orthorhombic ordered TiGe0.25Si1.75 (I2_12_12_1), Ge 3d5/2 core level by HSE → XPS binding energy referenced to EF 28.62 eV